formula & symmetry & functional & remark & result \\
\hline
SrCuCr$_2$O$_8$ & P$\bar{1}$ & DFT (r2SCAN) & - & total magnetic moment 1.00 μB per formula unit \\
KPbLuF$_6$ & Amm2 & DFT (PBE) & - & net magnetic moment 0.00 μB/formula unit \\
Cs$_2$Zn$_2$HfSeS$_4$ & C2/c & DFT (r2SCAN) & - & net moment per formula unit 0.00 μB \\
La$_2$BiO$_5$ & P2$_1$/c & DFT (r2SCAN) & - & net magnetic moment 0.00 μB/formula unit \\
Ba$_2$MnO$_3$ & Immm & DFT (PBEsol) & another spin order may be lower & total magnetic moment per formula unit 3.23 μB \\
CsRh6Al4Te2 & P4/mmm & DFT (r2SCAN) & - & total spin moment 0.00 μB/formula unit \\
monoclinic cupric fluoride & - & hybrid DFT (HSE06) & in its own antiferromagnetic order & net moment m per formula unit 0.00 μ_B \\
La$_4$PaRu$_2$ & C2/c & DFT (r2SCAN) & - & total spin moment 0.00 μB/formula unit \\
LaCoGe & P4/nmm & DFT (PBE) & - & net moment 0.42 μB/formula unit \\
LaNiNb$_2$O$_7$F & P4/mmm & AM05 & another spin order may be lower & total spin moment 2.00 μB/formula unit \\
Th$_2$SiH$_3$ & P$\bar{3}$m1 & DFT (r2SCAN) & - & total spin moment per formula unit 0.00 μB \\
Ba$_2$HfS$_4$ & I4/mmm & r²SCAN+rVV10 & - & magnetic moment 0.00 μB per formula unit \\